Simulation summary

## Ti2Au4Ni2B (I4/mmm)
r2SCAN+rVV10 results
volume of the unit cell (Z = 2): 263.5 Å³

## Sc2LiAgHf2Se8 (Imm2)
r²SCAN results
unit cell volume: 690.7 Å³
number of atoms in the cell: 28
volume per atom: 24.67 Å³

## Ir<sub>4</sub>NiRh<sub>4</sub> (I4/mmm)
r²SCAN results
unit cell volume: 244.9 Å³
number of formula units Z: 2

## B<sub>4</sub>N<sub>3</sub>P (Pmm2)
PBE+D3(BJ) results
unit-cell volume: 84.25 Å³
number of formula units Z: 1

## Ag<sub>2</sub>BrCl (P4/mmm)
PBE results
unit cell volume: 86.73 Å³
number of formula units Z: 1

## AgAl<sub>5</sub>Ta<sub>2</sub> (P4/mmm)
PBEsol results
cell volume (8 atoms): 129.1 Å³

## Sn2HfSiO8 (Imm2)
r²SCAN results
cell volume: 266.0 Å³
number of atoms in the cell: 24

## Pt<sub>8</sub>Ta (I4/mmm)
r²SCAN results
volume of the conventional unit cell: 277.5 Å³
number of formula units Z: 2
volume per atom: 15.41 Å³

## MnScCr2Te6 (P-31m)
r2SCANh results
unit cell volume (10 atoms): 268.5 Å³
volume per atom: 26.85 Å³

## AgF<sub>2</sub>Li (Pmn2<sub>1</sub>)
SevenNet-0+D3(BJ) (machine-learned potential) results
remark: doubtful: it relaxed to a cell whose proportions differ from the given one's by over 8%
unit-cell volume: 103.6 Å³
number of formula units Z: 2
volume per atom: 12.95 Å³

## SrBaTi2N4 (P4mm)
PET-OMat-S (machine-learned potential) results
conventional cell volume: 124.8 Å³
number of formula units Z: 1

## Sn<sub>3</sub>Te<sub>2</sub>Zr<sub>2</sub> (Cmcm)
r2SCAN+rVV10 results
volume of the conventional unit cell (Z = 4): 703.1 Å³
volume per atom: 25.11 Å³

## Ge2Si (I-4m2)
GFN1-xTB (tight binding) results
volume of the conventional unit cell: 282.4 Å³
number of formula units Z: 4

## Co<sub>3</sub>Mn (Pm-3m)
MEAM (force field) results
unit cell volume (Z = 1): 44.67 Å³

## MgY2Cd (P4mm)
PBEsol results
volume of the unit cell (4 atoms): 103.9 Å³

## CuNb<sub>2</sub>Si<sub>2</sub> (Immm)
r²SCAN results
cell volume (Z = 2): 145.0 Å³

## Sn2P2S6 (Pc)
r2SCANh results
cell volume V: 495.6 Å³
number of formula units Z: 2

## Cd<sub>2</sub>HgMgTe<sub>4</sub> (Cm)
PBEsol results
volume of the unit cell: 542.0 Å³
number of formula units Z: 2

## CmHAt<sub>2</sub> (P6<sub>3</sub>/mmc)
r2SCAN+rVV10 results
volume of the conventional unit cell: 234.1 Å³
number of atoms in the cell: 8
volume per atom: 29.26 Å³

## Hf3Nb3Pd4Al6 (Amm2)
HSE12s results
unit cell volume (Z = 2): 557.8 Å³

## inverse perovskite Ce<sub>3</sub>InN
r²SCAN results
unit cell volume: 124.5 Å³
number of formula units Z: 1
volume per atom: 24.89 Å³

## BCo<sub>7</sub>Pt (F-43m)
r²SCAN results
volume of the unit cell (Z = 4): 390.6 Å³

## α-carbon monoxide
r2SCAN+D3(BJ) results
remark: doubtful: two programs disagree under rVV10
cell volume: 166.4 Å³
number of atoms in the cell: 8

## Al<sub>2</sub>B<sub>4</sub>Fe<sub>3</sub>Mn (Cm)
r²SCAN results
unit-cell volume (20 atoms): 180.9 Å³
volume per atom: 9.044 Å³